DFT (r2SCAN) gives Ni<sub>3</sub>Fe<sub>4</sub> (space group P-1) an average volume per atom of 11 Å³/atom.
DFT (r2SCAN) predicts that SnVMn<sub>2</sub> (space group Fm-3m) has a real dielectric function ε<sub>1</sub>(633 nm) of 6.5 and an optical dielectric constant (imaginary part, 633 nm) of 31.
hybrid DFT (HSE06) predicts that Ga vacancy in defect chalcopyrite ZnGa2Te4 (space group I-4) (site 2b at 0 0 0.5) (remark: further charges may be stable) has an ε(2−/1−) − E<sub>v</sub> of 0.87 eV, an E<sub>c</sub> − ε(2−/1−) of 0.93 eV, an ε(3−/2−) − E<sub>v</sub> of 1.21 eV and an E<sub>c</sub> − ε(3−/2−) of 0.59 eV.
BEEF-vdW predicts that Pt2S3Te (space group P3m1) (+3% biaxial strain in the (0001) plane) (remark: doubtful: it relaxed to a cell whose proportions differ from the given one's by over 8%) has an average volume per atom of 22 Å³/atom.
DFT (PBEsol) predicts that InAgGeTe<sub>3</sub>S (space group P1) has a K<sub>0</sub> of 26 GPa.
MACE-MPA-0 (machine-learned potential) predicts that AuCaSrP (space group F-43m) has a lowest optical-branch frequency at the BZ center (negative for an imaginary mode) of 84.13 cm⁻¹.
DFT (r2SCAN) gives Hf7O13(CO3) (space group P21) a net spin moment of 0.0 μB/atom.
r2SCAN+U predicts that TaVP<sub>3</sub>O<sub>12</sub> (space group R3c) has a V magnetic moment of 0.82 μB.